First-principles data

Within the Bethe-Salpeter equation (on r2SCAN's bands), F₁₇H₈Li₈Mg₆Rb₅ (space group Cmmm, no. 65) is found to have a separation of the lowest singlet from the first that isn't dark of 0.000 meV and a height of the first bright exciton above the lowest singlet of 0.000 meV.